Crystal & Symmetry & Case & Method & Remark & Result & lab value \\
\hline
tetragonal Hf$_{2}$FeAu & P4/mmm, No. 123 & - & r²SCAN & - & E$_{form}$ -0.34 eV per atom & - \\
Ti$_{2}$AlC–CdS(0001) interface & - & - & r2SCAN with HSE06 band edges & this method failed a lab check: a barrier's change between two contacts on one III–V crystal; this method failed a lab check: a barrier's change between two nitrides or other such compounds on Si or Ge & Schottky barrier height for electrons -0.0956 eV; Schottky barrier height for holes 2.26 eV & - \\
nickelpicromerite (K$_{2}$Ni(SO$_{4}$)$_{2}$·6H$_{2}$O) & - & (10$\bar{2}$)-oriented surface, outermost layer half a plane of H, subsurface half a plane of H and H & r2SCAN+U & - & vertical relaxation of surface hydrogen (negative towards the centre of the slab) -0.79 Å & - \\
Bi2CuIrO8 & Cmmm & - & r2SCAN+U & - & electronic DOS at the Fermi energy 0.18 per eV per atom & - \\
CdCeNa2O4 & P2/m & - & r²SCAN & - & specific heat c$_{v}$ at 298 K 0.480 J/g·K & - \\
C5H6O2S3Se & P21/c & - & r2SCAN+rVV10 & - & E$_{form}$ -0.18 eV per atom & - \\
monoclinic AcCm$_{3}$(PO$_{4}$)$_{4}$ & Cm, No. 8 & - & r²SCAN & - & d$_{NN}$(P–O) 1.54 Å; Cm–O nearest-neighbor distance 2.38 Å; d$_{NN}$(Ac–O) 2.46 Å & - \\
orthorhombic Al$_{4}$CON$_{2}$ & Pmn2$_{1}$, No. 31 & - & HSE & - & calculated direct band gap 4.93 eV & - \\
tetragonal Cu$_{2}$NiAlSe$_{4}$ & I$\bar{4}$, No. 82 & - & r²SCAN & - & bulk modulus B$_{0}$ 73 GPa & - \\
LiK2AsS4 & Fddd & - & r2SCAN+rVV10 & - & mean Bader charge on potassium atoms 0.86 e; mean Bader charge on lithium atoms 0.87 e; mean Bader charge on arsenic atoms 1.18 e; mean Bader charge on sulfur atoms -0.94 e & - \\
CoSF & P2/m & - & r²SCAN & - & elastic tensor component C$_{44}$ 29.1 GPa; elastic tensor component C$_{55}$ 61.0 GPa; elastic tensor component C$_{66}$ 59.3 GPa; elastic tensor component C$_{15}$ 3.4 GPa; elastic tensor component C$_{25}$ -0.7 GPa; elastic tensor component C$_{35}$ 9.4 GPa & - \\
orthorhombic TiRu$_{6}$Al$_{5}$ & Cmmm, No. 65 & - & r²SCAN & - & elastic tensor component C$_{44}$ 127 GPa; elastic tensor component C$_{55}$ 122 GPa; elastic tensor component C$_{66}$ 98.3 GPa & - \\
tetragonal Ca$_{2}$Sc$_{2}$Si$_{2}$O & I4/mmm, No. 139 & - & r²SCAN & - & square root of the c-axis mean-square displacement (MSD) of Ca at 298 K 0.089 Å; rms vibrational amplitude of calcium in a direction perpendicular to c at 298 K 0.095 Å; square root of the c-axis mean-square displacement (MSD) of Sc at 298 K 0.088 Å; rms vibrational amplitude of scandium in a direction perpendicular to c at 298 K 0.076 Å; square root of the c-axis mean-square displacement (MSD) of Si at 298 K 0.079 Å; rms vibrational amplitude of silicon in a direction perpendicular to c at 298 K 0.081 Å & - \\
tetragonal Mg$_{3}$InGa$_{12}$ & P4/mmm, No. 123 & - & r²SCAN & - & L* 96; CIELAB a* 0.00; colour coordinate b* 0.00; chroma (C*$_{ab}$) 0.00 & - \\
rhombohedral ZrAl$_{8}$C$_{7}$ & R$\bar{3}$m, No. 166 & T = 600 K & r²SCAN & - & κ$_{lat}$ 8.4 W/mK; lattice thermal conductivity κ$_{l}$ in the absence of isotopic disorder 8.5 W/mK; κ$_{lat}$ (grain size 100 nm) 6.7 W/mK; phonon thermal diffusivity D$_{ph}$ 2.7 mm²/s; isochoric heat capacity Cv 3.17 MJ/(m³ K); anharmonic linewidth/frequency (heat-capacity-weighted, %) 2.5 & - \\
SrSm2Al2O7 & I4/mmm & - & r²SCAN & 4f levels left out & ΔE$_{hull}$ 0.0 meV/atom; D$_{calc}$ 6.71 g cm⁻³ & - \\
triclinic SrZnMn(PO$_{4}$)$_{2}$ & P$\bar{1}$, No. 2 & - & r2SCAN+U & - & ΔE$_{hull}$ 14 meV/atom; D$_{calc}$ 4.16 g cm⁻³ & - \\
SrCa2Sn4 & C2/c & - & r²SCAN & - & ρλ along the worst axis 138 ×10⁻¹⁶ Ω m² & - \\
trigonal NaNb$_{2}$TeSe$_{3}$ & P3m1, No. 156 & - & r2SCAN+rVV10 & the magnetic order is undecided & maximum local moment m$_{max}$ 0.24 μB; net magnetization 0.00 T; absolute spin polarisation at the Fermi level 0.00 %; energy by which FM order is favored over the best competing order -2 meV per magnetic atom & - \\
tetragonal Ag$_{2}$AuBi & P4/mmm, No. 123 & - & r²SCAN & - & silver 4d density of states at the Fermi energy per eV per silver atom 0.046; gold 5d density of states at the Fermi energy per eV per gold atom 0.071; bismuth 6s density of states at the Fermi energy per eV per bismuth atom 0.027; bismuth 6p density of states at the Fermi energy per eV per bismuth atom 0.56 & - \\
CSi5 & C222 & +4.5% biaxial strain in the (010) plane, other dimensions held & r²SCAN & - & calculated electronic band gap 0.20 eV & - \\
phi-AgIn$_{2}$ & - & under 0.5 GPa & r²SCAN & - & lattice parameter along the a axis 6.836 Å; unit-cell parameter c 5.718 Å; D$_{calc}$ 8.390 g cm⁻³; avg. NN distance r$_{NN}$ 2.922 Å; shortest In–X distance (X in the first shell) 2.954 Å; first-shell In bond distance (max.) 2.998 Å & AgIn2 (γ, CuAl2 type (C16), I4/mcm) at ambient pressure: a = 6.87, c = 5.6 Å \\
monoclinic InSb$_{3}$Se$_{3}$Te$_{3}$ & Pm, No. 6 & - & PBE0 & - & calculated direct band gap 1.514 eV & - \\
orthorhombic TlTaSe$_{3}$ & Pnma, No. 62 & - & r2SCAN+rVV10 & - & phononic thermal conductivity κ$_{ph}$ parallel to the crystallographic a axis at 300 K from the BTE at the r2SCAN level 0.34 W/mK; b-axis lattice thermal conductivity at 300 K from the Boltzmann transport equation with r2SCAN 1.74 W/mK; c-axis lattice thermal conductivity at 300 K from the Boltzmann transport equation with r2SCAN 0.29 W/mK; cutoff MFP giving half of the total lattice thermal conductivity at 300 K by the BTE with the r2SCAN meta-GGA 3.3 nm; average LTC at 300 K excluding isotope scattering, from r2SCAN Boltzmann transport calculations 0.80 W/mK; four-phonon (4ph) share of scattering among the phonons responsible for heat transport at 300 K from the Peierls–Boltzmann equation in r2SCAN 18.8 % & - \\
orthorhombic Pd$_{2}$Pt$_{2}$Cu & Immm, No. 71 & - & r²SCAN & - & shortest Pt–Pt distance 2.63 Å; d$_{NN}$(Pt–Cu) 2.71 Å; d$_{NN}$(Pd–Cu) 2.72 Å & - \\
tetragonal Zr$_{6}$AgAl & I4/mmm, No. 139 & - & r²SCAN & - & ε$_{1}$ at 633 nm -6.0; ε$_{2}$ at 633 nm 21 & - \\
ZrSe2 on Mo0.25W0.75Te2 & - & - & r2SCAN+rVV10 & unreliable, as it has next to no gap & adhesion energy 15.8 meV Å⁻²; separation between the two sheets 3.61 Å; interfacial dipole step ΔV 0.221 eV & - \\
tetragonal ZrTi$_{2}$Pd$_{4}$Sb$_{4}$ & I$\bar{4}$2m, No. 121 & - & r²SCAN & - & Ti quadrupolar coupling constant C$_{Q}$ (absolute value) 1.89 MHz; highest ν$_{NQR}$(Ti) 0.405 MHz & - \\
monoclinic Ba$_{2}$GeTe$_{2}$Se$_{2}$ & P2$_{1}$/m, No. 11 & V$_{Ba}$ defect, 2e position (0.23, 0.25, 0.56), grown under conditions most conducive to this defect & r2SCAN+rVV10 with HSE06 band edges & - & ΔH$_{f}$ (E$_{F}$ = E$_{VBM}$ + E$_{g}$/2) 1.07 eV & - \\
orthorhombic LaSc$_{2}$O$_{4}$ & Cmcm, No. 63 & - & r²SCAN & - & luminous transmittance T$_{lum}$ for a 10 nm thin film 91 %; spectral extent of optical hyperbolicity 0.37 eV; interband ε$_{2}$ averaged over 800–2500 nm 8.4 & - \\
tetragonal CeThCN & P4/mmm, No. 123 & (110)-oriented surface & the study of adsorption in HSE06 (starting from r2SCAN's structures) & - & E$_{ad}$ of O using HSE06 -1.291 eV & - \\
tetragonal Nb$_{3}$Cr$_{2}$Ru & P4/mmm, No. 123 & - & r²SCAN & - & Ru quadrupolar coupling constant C$_{Q}$ (absolute value) 25.4 MHz; highest ν$_{NQR}$(Ru) 7.63 MHz & - \\